First-principles data

Cu2Ga2SeS3 [C2]
functional: r²SCAN
electron Frohlich coupling: 0.220
electron polaron binding: 8.5 meV
electron polaron mass: 0.16 m_e
hole Frohlich coupling: 0.437
hole polaron binding: 17 meV
mean longitudinal polar phonon: 38 meV

spinel MgSc2Se4 [Fd-3m]
functional: r²SCAN
electron Frohlich coupling: 1.16
electron polaron binding: 43 meV
electron polaron mass: 0.64 m_e
hole Frohlich coupling: 1.40
hole polaron binding: 52 meV
hole polaron mass: 1.1 m_e